compound, space group, system, functional, remark, result, measured
Ca3As2P, P-62m, -, r2SCAN meta-GGA, -, lowest optical phonon at the zone centre (negative if imaginary) 92.91 cm⁻¹, -
barium rhodium carbide (Ba2RhC2), P-3m1, -, r2SCAN meta-GGA, -, resistivity times mean free path along worst axis 28.8 ×10⁻¹⁶ Ω m², -
Bi4Te3Se3, R3m, "temperature: 600, bands: hse06, doping: 19", r2SCAN's bands fitted to HSE06's (with spin-orbit coupling), -, "band gap of the bands used, in HSE06 with spin-orbit coupling, negative for an overlap 0.23 eV", -
FeSi-type cobalt monosilicide, -, dilute limit of Ge doping, r2SCAN meta-GGA, it replaces Si, heat of solution at saturation 0.36 eV; change of volume 2.8 Å³ per solute atom, -
holmium ruthenium boride (HoRu2B2), Fddd, -, r2SCAN meta-GGA, -, formation energy -0.62 eV per atom, -
magnesium zinc telluride (Mg2ZnTe3), Cc, "N-for-Te substitution (NTe), Wyckoff position 4a at (0.38, 0.24, 0.62), chemical potentials most favourable to the defect", r2SCAN+rVV10 with HSE06 band edges, further charges may be stable, formation energy with Fermi level at valence band top (charge 0) 2.48 eV; formation energy with Fermi level at valence band top (charge -1) 2.83 eV, -
Ti3Tl2B4, R-3m, (0001) surface, r2SCAN meta-GGA, -, work function 4.17 eV, -
Ra2CuO2Cl, R-3m, -, r2SCAN+rVV10, -, distance to the next valence band 0.00 eV, -
C, Fd-3m, Br on C's site, HSE06 hybrid DFT, -, emission width at 300 K (hole capture at charge 0) 0.54 eV, -
cesium platinum vanadium sulfide (Cs2PtVS4), Fddd, -, r2SCAN+rVV10, -, energy above hull 101 meV/atom; cohesive energy 4.23 eV/atom; density 4.67 g/cm³; formation energy with spin-orbit coupling -1.109 eV/atom, -
intermetallic CrRh4Ir, Cmmm, -, r2SCAN meta-GGA, -, nearest neighbours (Cr–Rh) 2.66 Å; nearest neighbours (Rh–Ir) 2.66 Å, -
manganese germanide (Mn3Ge), Pm-3n, -, r2SCAN meta-GGA, -, mean Bader basin volume (Mn) 12.6 Å³; mean Bader basin volume (Ge) 18.3 Å³, -
Ba2Nb6O15(TeO3)2, C2/m, p-type transport, r2SCAN+SOC, -, Seebeck coefficient at 600 K (doping 1e+18 per cm³) 778 μV/K; Seebeck coefficient at 600 K (doping 1e+19 per cm³) 579 μV/K; Seebeck coefficient at 600 K (doping 1e+20 per cm³) 381 μV/K; Seebeck coefficient at 600 K (doping 1e+21 per cm³) 185 μV/K, -
barium technetium hydride (Ba2TcH7), Cm, -, DFT (PBEsol), -, density 4.588 g/cm³; mean distance to the nearest neighbour 1.883 Å; lattice constant a 7.921 Å; lattice constant b 8.575 Å; lattice constant c 5.658 Å; β of the conventional cell 134.4 °, -
SnTaS2, P-6m2, -, r2SCAN meta-GGA, -, width of hyperbolic range 0.27 eV; mean interband ε2 from 800 to 2500 nm 9.5, -
intermetallic VRhGa2, Fm-3m, -, r2SCAN meta-GGA, -, states at the Fermi level per eV per atom of its element (V 3d) 0.73; states at the Fermi level per eV per atom of its element (Rh 4d) 0.28; states at the Fermi level per eV per atom of its element (Ga 4s) 0.058; states at the Fermi level per eV per atom of its element (Ga 4p) 0.12, -
vanadium monophosphide (VP), Pnma, -, r2SCAN meta-GGA, -, wavelength (dip in reflectance) 400 nm; reflectance (dip in reflectance) 40 %, -
a-In18Ge31Te10S41, -, -, r2SCAN+rVV10, a learned potential made the glass; this method failed its lab check; its conductivities tend to be low, Allen-Feldman thermal conductivity (600 K) 0.230 W/(m K), -
intermetallic MnPt8Cu2, C2/m, -, r2SCAN meta-GGA, -, "sizes of spin moments (with spin-orbit coupling, Mn) 4.02 μB", -
MgCr3Pd12, P4/mmm, -, r2SCAN meta-GGA, -, mean Bader charge (Mg) 1.62 e; mean Bader charge (Cr) 1.03 e; mean Bader charge (Pd) -0.39 e, -
CaMn2(P2O7)2, P1, -, r2SCAN+U, -, other spins edge below the valence band top 0.24 eV; other spins edge above the conduction band bottom 2.33 eV, -
intermetallic NiRh4ZnIn2, P4/mmm, -, r2SCAN meta-GGA, -, states at the Fermi level 0.40 per eV per atom, -
YAlO3, Pnma, Zr on Y's site, r2SCAN with HSE06 band edges, -, emission width at 300 K (hole capture at charge 0) 0.70 eV, -
lanthanum rhodium phosphide (LaRhP), I41md, "(110)-oriented surface, 5.8-Å-thick slab", MS-PBEl, -, work function 3.14 eV, -
AgFe(SeO4)2, C2/m, -, r2SCAN+U, -, electron mass (along a) 4.6 m_e; electron mass (along b) 10 m_e, -
gadolinium dicarbide (GdC2), I4/mmm, -, r2SCAN0, -, formation energy -0.25 eV per atom, formation enthalpy -25 kcal/mol (298 K)
cesium lead iridium hydride (CsPbIrH6), P3m1, -, DFT (PBEsol), -, volume 15.0 Å³ per atom, -
CuInZrSe2S, Cmcm, electrons as charge carriers, HSE06+SOC, -, Seebeck coefficient at 600 K (doping 1e+18 per cm³) -651 μV/K; Seebeck coefficient at 600 K (doping 1e+19 per cm³) -455 μV/K; Seebeck coefficient at 600 K (doping 1e+20 per cm³) -264 μV/K; Seebeck coefficient at 600 K (doping 1e+21 per cm³) -80 μV/K, -
MgScZr2, Pmm2, -, DFT (PBEsol), -, computed band gap 0.00 eV, -
yttrium ruthenium germanide (Y3Ru2Ge4), C2/m, -, r2SCAN meta-GGA, -, mean interband ε2 from 800 to 2500 nm 32, -
K4Sr12Sn7Bi12, P-43n, -, r2SCAN+rVV10, -, volume 38.7 Å³ per atom, -
intermetallic BaAu4In2, I4/mmm, -, r2SCAN meta-GGA, -, quadrupole coupling size (In) 14.4 MHz; highest NQR line (In) 2.40 MHz, -